First-principles data

| Formula | Space group | Functional | Result |
|---|---|---|---|
| CsNbMoO6 | #46 | HSE06 | volume of the unit cell 574.2 Å³; number of formula units Z 4 |
| CuAl2-type Fe2B | - | r²SCAN | unit cell volume 109.8 Å³; number of formula units Z 4 |
| Y5HfZn6 | #71 | r²SCAN | volume of the conventional unit cell (Z = 2) 518.9 Å³ |
| NaH4PO5 | #11 | SevenNet-0+D3(BJ) (machine-learned potential) | unit cell volume (22 atoms) 210.1 Å³ |
| Ga2SbCl | R-3m | PET-MAD-S 1.6 (machine-learned potential) | unit cell volume (hexagonal axes, 12 atoms) 293.1 Å³; volume per atom 24.42 Å³ |
| Al3O4 | #14 | r²SCAN | volume of the conventional unit cell 282.8 Å³; number of formula units Z 4 |
| Pt3Pd6Tl2Cd | C2/m | HSE12s | cell volume V (24 atoms) 391.4 Å³ |
| Mo4Pd5Pt3 | #5 | SOGGA | cell volume V (Z = 2) 348.1 Å³; volume per atom 14.50 Å³ |